Calculations on monoclinic Fe1 S6 Ta2 (space group Cm) with r²SCAN (remark: signs depend on the cell's orientation) yield a second-harmonic generation coefficient d11 of -76.6 pm/V, a second-harmonic generation coefficient d12 of 76.2 pm/V, a second-harmonic generation coefficient d13 of -6.38 pm/V, a second-harmonic generation coefficient d33 of 5.58 pm/V, a second-harmonic generation coefficient d32 of 3.45 pm/V and a second-harmonic generation coefficient d31 of -0.72 pm/V.
With r²SCAN, we obtain for monoclinic As1 F1 O1 (space group P2₁) (remark: signs depend on the cell's orientation) a second-harmonic generation coefficient d23 of -0.34 pm/V, a second-harmonic generation coefficient d22 of -0.18 pm/V, a second-harmonic generation coefficient d16 of 0.17 pm/V and a second-harmonic generation coefficient d14 of 0.17 pm/V.
Calculations on monoclinic ordered Cd₀.₅Zn₀.₅Te₀.₅Se₀.₅ (space group Cc) with r²SCAN (remark: signs depend on the cell's orientation) yield a second-harmonic generation coefficient d32 of 43.1 pm/V, a second-harmonic generation coefficient d31 of -42.9 pm/V, a second-harmonic generation coefficient d11 of -6.15 pm/V, a second-harmonic generation coefficient d13 of -3.79 pm/V, a second-harmonic generation coefficient d12 of 0.52 pm/V and a second-harmonic generation coefficient d33 of -0.16 pm/V.
Calculations on CaAlSiN3 (space group P21) with r²SCAN (remark: signs depend on the cell's orientation) yield a second-harmonic generation coefficient d22 of -2.02 pm/V, a second-harmonic generation coefficient d23 of 1.18 pm/V, a second-harmonic generation coefficient d16 of 1.07 pm/V and a second-harmonic generation coefficient d14 of -0.48 pm/V.
With r²SCAN, we obtain for orthorhombic Ag1 In1 S1 Te1 (space group I2₁2₁2₁) (remark: signs depend on the cell's orientation) a second-harmonic generation coefficient d14 of 43.6 pm/V.
With r²SCAN, we obtain for hexagonal LiBH₄ (remark: signs depend on the cell's orientation) a second-harmonic generation coefficient d31 of 0.10 pm/V and a second-harmonic generation coefficient d33 of -0.06 pm/V.
Calculations on BaSrZrS4 (space group I4mm) with r²SCAN (remark: signs depend on the cell's orientation) yield a second-harmonic generation coefficient d33 of -5.85 pm/V and a second-harmonic generation coefficient d31 of 1.22 pm/V.
With r²SCAN, we obtain for chalcopyrite ZnGeP₂ (space group I-42d) (remark: signs depend on the cell's orientation) a second-harmonic generation coefficient d14 of 83.1 pm/V.